formula	case	functional	remark	electron affinity [eV]
C3NH5Br	I substituting for Br in a sheet, 16.7% I	TASK	doubtful	2.52